DFT results

We ran DFT-r2SCAN on CaCu2Al5 (Immm) and found that its ω$_p$ is 5.21 eV, its square root of the mean-square Fermi velocity is 8.28 ×10⁵ m/s, its resistivity–mean free path product (ρλ) is 16.2 ×10⁻¹⁶ Ω m², its smallest principal plasma frequency is 4.58 eV, its largest principal value of ω$_p$ is 6.17 eV and its product of bulk resistivity and mean free path (ρ$_{0λ}$) along the optimal axis is 12.1 ×10⁻¹⁶ Ω m².
When Ti$_3$CrNi$_{12}$ intermetallic (P4/mmm, no. 123) is calculated with DFT-r2SCAN, the ω$_p$ is 2.40 eV, the square root of the mean-square Fermi velocity is 1.89 ×10⁵ m/s, the resistivity–mean free path product (ρλ) is 28.4 ×10⁻¹⁶ Ω m², the smallest principal plasma frequency is 1.99 eV, the largest principal value of ω$_p$ is 2.58 eV and the product of bulk resistivity and mean free path (ρ$_{0λ}$) along the optimal axis is 21.9 ×10⁻¹⁶ Ω m².
When NbV7Mo4 (P-1) is calculated with DFT-r2SCAN, the ω$_p$ is 5.69 eV, the square root of the mean-square Fermi velocity is 3.90 ×10⁵ m/s, the resistivity–mean free path product (ρλ) is 6.72 ×10⁻¹⁶ Ω m², the smallest principal plasma frequency is 4.70 eV, the largest principal value of ω$_p$ is 6.64 eV and the product of bulk resistivity and mean free path (ρ$_{0λ}$) along the optimal axis is 4.98 ×10⁻¹⁶ Ω m².
When the nickel hafnium nitride NiHf$_2$N$_2$ (I4/mmm, no. 139) is calculated with DFT-r2SCAN, the ω$_p$ is 4.93 eV, the square root of the mean-square Fermi velocity is 5.80 ×10⁵ m/s, the resistivity–mean free path product (ρλ) is 12.3 ×10⁻¹⁶ Ω m², the smallest principal plasma frequency is 3.80 eV, the largest principal value of ω$_p$ is 5.41 eV and the product of bulk resistivity and mean free path (ρ$_{0λ}$) along the optimal axis is 10.9 ×10⁻¹⁶ Ω m².
We ran r²SCAN+rVV10 on the potassium cerium palladium selenide KCePdSe$_3$ (P2$_1$/m, no. 11) and found that its ω$_p$ is 1.36 eV, its square root of the mean-square Fermi velocity is 2.82 ×10⁵ m/s, its resistivity–mean free path product (ρλ) is 75.4 ×10⁻¹⁶ Ω m², its smallest principal plasma frequency is 0.18 eV, its largest principal value of ω$_p$ is 2.32 eV and its product of bulk resistivity and mean free path (ρ$_{0λ}$) along the optimal axis is 25.9 ×10⁻¹⁶ Ω m².
When the barium gold zinc germanide Ba$_2$Au$_3$ZnGe$_4$ (P$\bar{4}$m2, no. 115) is calculated with DFT-r2SCAN, the ω$_p$ is 4.39 eV, the square root of the mean-square Fermi velocity is 6.77 ×10⁵ m/s, the resistivity–mean free path product (ρλ) is 18.2 ×10⁻¹⁶ Ω m², the smallest principal plasma frequency is 2.75 eV, the largest principal value of ω$_p$ is 5.01 eV and the product of bulk resistivity and mean free path (ρ$_{0λ}$) along the optimal axis is 14.1 ×10⁻¹⁶ Ω m².
When Ac$_2$MnSbS$_6$ (P2$_1$/c, no. 14) is calculated with DFT-r2SCAN, the ω$_p$ is 0.87 eV, the square root of the mean-square Fermi velocity is 2.35 ×10⁵ m/s, the resistivity–mean free path product (ρλ) is 183 ×10⁻¹⁶ Ω m², the smallest principal plasma frequency is 0.73 eV, the largest principal value of ω$_p$ is 0.98 eV and the product of bulk resistivity and mean free path (ρ$_{0λ}$) along the optimal axis is 168 ×10⁻¹⁶ Ω m².
When Hf$_5$Ru$_4$Ag intermetallic (P4/mmm, no. 123) is calculated with DFT-r2SCAN, the ω$_p$ is 3.68 eV, the square root of the mean-square Fermi velocity is 5.33 ×10⁵ m/s, the resistivity–mean free path product (ρλ) is 20.6 ×10⁻¹⁶ Ω m², the smallest principal plasma frequency is 2.51 eV, the largest principal value of ω$_p$ is 4.14 eV and the product of bulk resistivity and mean free path (ρ$_{0λ}$) along the optimal axis is 16.4 ×10⁻¹⁶ Ω m².
We ran DFT-r2SCAN on Sc4ZrRu5 (P4/mmm) and found that its ω$_p$ is 6.47 eV, its square root of the mean-square Fermi velocity is 6.67 ×10⁵ m/s, its resistivity–mean free path product (ρλ) is 8.49 ×10⁻¹⁶ Ω m², its smallest principal plasma frequency is 6.10 eV, its largest principal value of ω$_p$ is 6.64 eV and its product of bulk resistivity and mean free path (ρ$_{0λ}$) along the optimal axis is 8.14 ×10⁻¹⁶ Ω m².
When the magnesium ruthenium silicide MgRuSi$_2$ (Cmcm, no. 63) is calculated with DFT-r2SCAN, the ω$_p$ is 2.19 eV, the square root of the mean-square Fermi velocity is 4.10 ×10⁵ m/s, the resistivity–mean free path product (ρλ) is 51.1 ×10⁻¹⁶ Ω m², the smallest principal plasma frequency is 2.03 eV, the largest principal value of ω$_p$ is 2.37 eV and the product of bulk resistivity and mean free path (ρ$_{0λ}$) along the optimal axis is 46.7 ×10⁻¹⁶ Ω m².
When the zirconium iridium gallium silicide Zr$_2$Ir$_4$GaSi$_3$ (P$\bar{4}$m2, no. 115) is calculated with DFT-r2SCAN, the ω$_p$ is 3.85 eV, the square root of the mean-square Fermi velocity is 4.36 ×10⁵ m/s, the resistivity–mean free path product (ρλ) is 15.8 ×10⁻¹⁶ Ω m², the smallest principal plasma frequency is 2.44 eV, the largest principal value of ω$_p$ is 4.38 eV and the product of bulk resistivity and mean free path (ρ$_{0λ}$) along the optimal axis is 12.4 ×10⁻¹⁶ Ω m².
We ran DFT-r2SCAN on Nb2Co4Zn3 (C2/m) and found that its ω$_p$ is 1.64 eV, its square root of the mean-square Fermi velocity is 2.05 ×10⁵ m/s, its resistivity–mean free path product (ρλ) is 42.6 ×10⁻¹⁶ Ω m², its smallest principal plasma frequency is 1.36 eV, its largest principal value of ω$_p$ is 1.83 eV and its product of bulk resistivity and mean free path (ρ$_{0λ}$) along the optimal axis is 34.7 ×10⁻¹⁶ Ω m².
We ran DFT-r2SCAN on La4Rh3 (I-43d) and found that its ω$_p$ is 2.38 eV, its square root of the mean-square Fermi velocity is 2.54 ×10⁵ m/s and its resistivity–mean free path product (ρλ) is 25.2 ×10⁻¹⁶ Ω m².
When Sc$_4$Ni$_2$Pd intermetallic (R$\bar{3}$m, no. 166) is calculated with DFT-r2SCAN, the ω$_p$ is 3.74 eV, the square root of the mean-square Fermi velocity is 3.63 ×10⁵ m/s, the resistivity–mean free path product (ρλ) is 13.5 ×10⁻¹⁶ Ω m², the smallest principal plasma frequency is 3.74 eV, the largest principal value of ω$_p$ is 3.75 eV and the product of bulk resistivity and mean free path (ρ$_{0λ}$) along the optimal axis is 13.5 ×10⁻¹⁶ Ω m².
We ran DFT-r2SCAN on MnRuPdAl intermetallic (F$\bar{4}$3m, no. 216) and found that its ω$_p$ is 3.58 eV, its square root of the mean-square Fermi velocity is 3.48 ×10⁵ m/s and its resistivity–mean free path product (ρλ) is 14.5 ×10⁻¹⁶ Ω m².
When Cr$_2$Co$_5$Ir intermetallic (Amm2, no. 38) is calculated with DFT-r2SCAN, the ω$_p$ is 3.55 eV, the square root of the mean-square Fermi velocity is 3.20 ×10⁵ m/s, the resistivity–mean free path product (ρλ) is 14.1 ×10⁻¹⁶ Ω m², the smallest principal plasma frequency is 3.32 eV, the largest principal value of ω$_p$ is 3.88 eV and the product of bulk resistivity and mean free path (ρ$_{0λ}$) along the optimal axis is 12.4 ×10⁻¹⁶ Ω m².
When Nb2PtSe2S4 (C2/m) is calculated with r²SCAN+rVV10, the ω$_p$ is 2.40 eV, the square root of the mean-square Fermi velocity is 5.90 ×10⁵ m/s, the resistivity–mean free path product (ρλ) is 52.8 ×10⁻¹⁶ Ω m², the smallest principal plasma frequency is 0.35 eV, the largest principal value of ω$_p$ is 4.03 eV and the product of bulk resistivity and mean free path (ρ$_{0λ}$) along the optimal axis is 19.1 ×10⁻¹⁶ Ω m².
We ran r²SCAN+rVV10 on the cesium palladium thorium telluride Cs$_2$Pd$_2$ThTe$_4$ (C2/m, no. 12) and found that its ω$_p$ is 1.62 eV, its square root of the mean-square Fermi velocity is 3.05 ×10⁵ m/s, its resistivity–mean free path product (ρλ) is 59.7 ×10⁻¹⁶ Ω m², its smallest principal plasma frequency is 0.39 eV, its largest principal value of ω$_p$ is 2.60 eV and its product of bulk resistivity and mean free path (ρ$_{0λ}$) along the optimal axis is 23.9 ×10⁻¹⁶ Ω m².
We ran DFT-r2SCAN on Y$_2$Sn$_5$ intermetallic (Pmmn, no. 59) and found that its ω$_p$ is 4.52 eV, its square root of the mean-square Fermi velocity is 7.35 ×10⁵ m/s, its resistivity–mean free path product (ρλ) is 19.2 ×10⁻¹⁶ Ω m², its smallest principal plasma frequency is 2.38 eV, its largest principal value of ω$_p$ is 5.63 eV and its product of bulk resistivity and mean free path (ρ$_{0λ}$) along the optimal axis is 12.7 ×10⁻¹⁶ Ω m².
When Rh2TaIn (I4/mmm) is calculated with DFT-r2SCAN, the ω$_p$ is 2.82 eV, the square root of the mean-square Fermi velocity is 3.28 ×10⁵ m/s, the resistivity–mean free path product (ρλ) is 25.4 ×10⁻¹⁶ Ω m², the smallest principal plasma frequency is 2.08 eV, the largest principal value of ω$_p$ is 3.91 eV and the product of bulk resistivity and mean free path (ρ$_{0λ}$) along the optimal axis is 15.9 ×10⁻¹⁶ Ω m².
When the gold antimonide Au$_5$Sb (C2/m, no. 12) is calculated with DFT-r2SCAN, the ω$_p$ is 5.95 eV, the square root of the mean-square Fermi velocity is 9.45 ×10⁵ m/s, the resistivity–mean free path product (ρλ) is 13.7 ×10⁻¹⁶ Ω m², the smallest principal plasma frequency is 5.61 eV, the largest principal value of ω$_p$ is 6.34 eV and the product of bulk resistivity and mean free path (ρ$_{0λ}$) along the optimal axis is 12.5 ×10⁻¹⁶ Ω m².
When Ho5Sb3 (P63/mcm) is calculated with r²SCAN+rVV10, the ω$_p$ is 2.70 eV, the square root of the mean-square Fermi velocity is 3.32 ×10⁵ m/s, the resistivity–mean free path product (ρλ) is 24.6 ×10⁻¹⁶ Ω m², the smallest principal plasma frequency is 2.26 eV, the largest principal value of ω$_p$ is 3.42 eV and the product of bulk resistivity and mean free path (ρ$_{0λ}$) along the optimal axis is 16.6 ×10⁻¹⁶ Ω m².
When the europium scandium arsenide EuScAs (I4/mmm, no. 139) is calculated with DFT-r2SCAN, the ω$_p$ is 1.93 eV, the square root of the mean-square Fermi velocity is 2.58 ×10⁵ m/s, the resistivity–mean free path product (ρλ) is 35.8 ×10⁻¹⁶ Ω m², the smallest principal plasma frequency is 1.44 eV, the largest principal value of ω$_p$ is 2.13 eV and the product of bulk resistivity and mean free path (ρ$_{0λ}$) along the optimal axis is 30.4 ×10⁻¹⁶ Ω m².
When Nb$_7$Mo$_5$ intermetallic (Cmmm, no. 65) is calculated with DFT-r2SCAN, the ω$_p$ is 7.23 eV, the square root of the mean-square Fermi velocity is 7.04 ×10⁵ m/s, the resistivity–mean free path product (ρλ) is 7.06 ×10⁻¹⁶ Ω m², the smallest principal plasma frequency is 6.31 eV, the largest principal value of ω$_p$ is 7.78 eV and the product of bulk resistivity and mean free path (ρ$_{0λ}$) along the optimal axis is 6.10 ×10⁻¹⁶ Ω m².
We ran DFT-r2SCAN on Ca$_4$Au intermetallic (Fdd2, no. 43) and found that its ω$_p$ is 2.92 eV, its square root of the mean-square Fermi velocity is 4.12 ×10⁵ m/s, its resistivity–mean free path product (ρλ) is 25.2 ×10⁻¹⁶ Ω m², its smallest principal plasma frequency is 2.78 eV, its largest principal value of ω$_p$ is 3.04 eV and its product of bulk resistivity and mean free path (ρ$_{0λ}$) along the optimal axis is 23.1 ×10⁻¹⁶ Ω m².
We ran DFT-r2SCAN on ZrNi4Ga3 (R-3m) and found that its ω$_p$ is 4.92 eV, its square root of the mean-square Fermi velocity is 4.39 ×10⁵ m/s, its resistivity–mean free path product (ρλ) is 9.87 ×10⁻¹⁶ Ω m², its smallest principal plasma frequency is 4.37 eV, its largest principal value of ω$_p$ is 5.18 eV and its product of bulk resistivity and mean free path (ρ$_{0λ}$) along the optimal axis is 9.17 ×10⁻¹⁶ Ω m².
We ran DFT-r2SCAN on the chromium manganese nitride CrMn$_3$N (Pmn2$_1$, no. 31) and found that its ω$_p$ is 2.74 eV, its square root of the mean-square Fermi velocity is 2.49 ×10⁵ m/s, its resistivity–mean free path product (ρλ) is 18.4 ×10⁻¹⁶ Ω m², its smallest principal plasma frequency is 2.24 eV, its largest principal value of ω$_p$ is 3.19 eV and its product of bulk resistivity and mean free path (ρ$_{0λ}$) along the optimal axis is 14.4 ×10⁻¹⁶ Ω m².
We ran DFT-r2SCAN on CaGa$_2$Al$_2$ intermetallic (I4/mmm, no. 139) and found that its ω$_p$ is 4.52 eV, its square root of the mean-square Fermi velocity is 7.11 ×10⁵ m/s, its resistivity–mean free path product (ρλ) is 19.2 ×10⁻¹⁶ Ω m², its smallest principal plasma frequency is 3.06 eV, its largest principal value of ω$_p$ is 5.10 eV and its product of bulk resistivity and mean free path (ρ$_{0λ}$) along the optimal axis is 15.9 ×10⁻¹⁶ Ω m².
We ran DFT-r2SCAN on Au$_5$In$_3$ intermetallic (Cmcm, no. 63) and found that its ω$_p$ is 5.33 eV, its square root of the mean-square Fermi velocity is 8.64 ×10⁵ m/s, its resistivity–mean free path product (ρλ) is 16.2 ×10⁻¹⁶ Ω m², its smallest principal plasma frequency is 5.20 eV, its largest principal value of ω$_p$ is 5.54 eV and its product of bulk resistivity and mean free path (ρ$_{0λ}$) along the optimal axis is 15.8 ×10⁻¹⁶ Ω m².
When the terbium osmium silicide Tb$_2$Os$_3$Si$_5$ (P4/mnc, no. 128) is calculated with DFT-r2SCAN, the ω$_p$ is 1.68 eV, the square root of the mean-square Fermi velocity is 2.75 ×10⁵ m/s, the resistivity–mean free path product (ρλ) is 51.3 ×10⁻¹⁶ Ω m², the smallest principal plasma frequency is 1.47 eV, the largest principal value of ω$_p$ is 2.03 eV and the product of bulk resistivity and mean free path (ρ$_{0λ}$) along the optimal axis is 37.1 ×10⁻¹⁶ Ω m².
We ran DFT-r2SCAN on the lanthanum indium germanide La$_4$InGe$_3$ (Pmm2, no. 25) and found that its ω$_p$ is 2.49 eV, its square root of the mean-square Fermi velocity is 3.42 ×10⁵ m/s, its resistivity–mean free path product (ρλ) is 28.8 ×10⁻¹⁶ Ω m², its smallest principal plasma frequency is 1.50 eV, its largest principal value of ω$_p$ is 3.65 eV and its product of bulk resistivity and mean free path (ρ$_{0λ}$) along the optimal axis is 13.9 ×10⁻¹⁶ Ω m².
We ran DFT-r2SCAN on Ca5Zn4Al (P4/mmm) and found that its ω$_p$ is 5.64 eV, its square root of the mean-square Fermi velocity is 7.14 ×10⁵ m/s, its resistivity–mean free path product (ρλ) is 11.7 ×10⁻¹⁶ Ω m², its smallest principal plasma frequency is 5.27 eV, its largest principal value of ω$_p$ is 5.81 eV and its product of bulk resistivity and mean free path (ρ$_{0λ}$) along the optimal axis is 11.0 ×10⁻¹⁶ Ω m².